Simulation summary

compound & symmetry & functional & result \\
\hline
orthorhombic InAgZrMg & Pmmm & r²SCAN & Zr 4d projected DOS at the Fermi level (states/eV per Zr atom) 1.42; Ag 4d projected DOS at the Fermi level (states/eV per Ag atom) 0.094; In 5s projected DOS at the Fermi level (states/eV per In atom) 0.011; In 5p projected DOS at the Fermi level (states/eV per In atom) 0.31 \\
LaBi3S6 & P21/m & r2SCAN+rVV10 shifted to the HSE06 gap & computed optical absorption onset relative to E_g 0.19 eV; photon energy hν at the 10 per micron onset of direct absorption 2.76 eV; coefficient of direct absorption for 589 nm light 0.22 per μm; ideal PCE at 0.5 μm absorber thickness (direct transitions only) 16.3 % \\
monoclinic double perovskite MnNiLu2O6 & - & r2SCAN+U & local magnetic moment on Ni 1.65 Bohr magnetons; local magnetic moment on Mn 2.70 Bohr magnetons \\
magnesium antimonate (100)/KAs(001) interface & - & r2SCAN+rVV10 with HSE06 band edges & VBO (MgSb2O6 − KAs) -3.07 eV; CBO (MgSb2O6 − KAs) -1.14 eV \\
rhombohedral Pb3TeO6 & R-3 & r²SCAN & band gap E_g neglecting spin-orbit coupling (r2SCAN) 2.48 eV \\
orthorhombic AlGaTl3Sb5 & Imm2 & GGA-PBEsol & electronic DOS in a window of about ±0.2 eV centered on the Fermi energy 0.070 states/eV per atom \\
cubic PtLaBa2O6 & Fm-3m & r²SCAN & average QTAIM atomic volume of Ba 24.0 Å^3; average QTAIM atomic volume of La 16.9 Å^3; average QTAIM atomic volume of Pt 11.4 Å^3; average QTAIM atomic volume of O 13.7 Å^3 \\
Ba2MgRe2N6 & R-3m & r2SCAN shifted to the HSE06 gap & RI (long-wavelength limit) 2.36; ε_∞ 5.55; 589 nm refractive index 2.48; Δn (long-wavelength limit) 0.294; birefringence at a wavelength of 589 nm 0.312; photon energy hν at the 1 per micron onset of direct absorption 3.25 eV \\